Crystal	Space group	System	Theory	Lowest static optical phonon frequency at Γ (SCPH, ML potential, 300 K) [1/cm]
Y7Pt3	P63mc	temperature: 300	PET-OMat, anharmonic (SCPH), static frequency at 300 K, on a structure that the potential relaxed and DFT didn't	30